First-principles data

[r2SCAN+U] Sr2InPuO6 [P21/c]: Pu spin moment magnitude (with SOC) = 2.59 Bohr magnetons, net μ_spin (SOC) = 2.84 μB per formula unit
[HSE] a-La2Hf2O7, Ce at the Hf position (remark: this method missed its lab check; a learned potential made the glass): trap level σ over sites (vertical transition +1 → 0, energies from E_v) = 0.19 eV, trap level σ over sites (vertical transition 0 → -1, energies from E_v) = 0.45 eV, trap level σ over sites (vertical transition -1 → 0, energies from E_v) = 0.41 eV
[r2SCAN+U+rVV10] monoclinic TlMgVCl6 [C2/c]: opposite-spin valence band edge below the VBM = 0.30 eV, energy of the other spin channel's band edge above the conduction band minimum = 1.21 eV
[r²SCAN] monoclinic Sc8Ni2Zn [C2/m]: cell volume per atom = 20.8 Å³/atom
[r2SCAN with HSE06 band edges] rutile GeO2 [P42/mnm], N on O's site: (0/-1) level relative to the valence band maximum = 2.38 eV, (0/-1) level's depth below the conduction band minimum = 1.35 eV
[DFT-LDA] tetragonal BeHg3S4 [I-42m]: m_h* (harmonic average over directions) = 0.143 m0
[r²SCAN] tetragonal MnNi2Cu [P4/mmm]: electric field gradient (EFG) V_zz at manganese nuclei = -0.96 ×10²¹ V/m², Mn-site field-gradient asymmetry parameter = 0.00, magnitude of C_Q(Mn) = 7.66 MHz, Mn NQR frequency ν_NQR (highest line) = 2.30 MHz, electric field gradient (EFG) V_zz at nickel nuclei = 0.51 ×10²¹ V/m², Ni-site field-gradient asymmetry parameter = 0.87
[r2SCAN+U] orthorhombic Li2MnGeO4 [Pmn21]: oxygen 2p occupation number per atom = 5.2, centre of gravity of the occupied O 2p states with respect to the top of the valence band = -3.00 eV
[r2SCAN+rVV10 with HSE06 band edges] NaCl(100)/Si3Ge(112) [diamond structure (110)], coincidence cell 4: valence band offset (NaCl relative to Si3Ge) = -3.19 eV, conduction band offset (NaCl relative to Si3Ge) = 2.67 eV
[r2SCAN+rVV10 with HSE06 band edges] Mo2GaC(0001) contact to Th3N4(0001) (remark: this method failed a lab check: a barrier's change between two metals on one substrate): n-SBH = 0.472 eV, p-SBH = 1.76 eV
[r²SCAN] rhombohedral Cs2U3HfO12 [R-3m]: formation energy = -3.23 eV/atom
[r²SCAN] orthorhombic ordered Sn0.5Ge2.5Pb [Pmm2], [001] axis strained uniaxially by -1.5%: electronic density of states near the Fermi level (within about 0.2 eV) = 0.113 states/eV per atom, E(ε) − E(0) = 1.120 meV atom⁻¹, uniaxial stress (+ tensile, − compressive) = -0.809 GPa
[MACE-MPA-0 (machine-learned potential)] rhombohedral PdNiO2 [R-3m], +1% (0001) biaxial strain (remark: without LO-TO splitting): highest Γ-point phonon frequency = 529 1/cm
[r²SCAN] tetragonal Na4CaPd15 [P4/mmm], H interstitial: E_b of one added H atom = 0.56 eV, relaxation volume Ω_rel of an interstitial hydrogen atom = 2.6 Å³
[r2SCAN+rVV10] tetragonal RbGdTe4 [P4/nbm]: average on-site force constant of Rb = 28 N/m, average on-site force constant of Gd = 101 N/m, average on-site force constant of Te = 82 N/m
[r²SCAN] hexagonal LaTeF [P63/mmc], temp. 300 K: 50% thermal conductivity accumulation frequency = 66 1/cm, 90% thermal conductivity accumulation frequency = 115 1/cm